DFT results

SnSc6Se3S2 (No. 12) by DFT-r2SCAN → ε′(633 nm) -0.28, imaginary part of the dielectric constant at a wavelength of 633 nm 9.4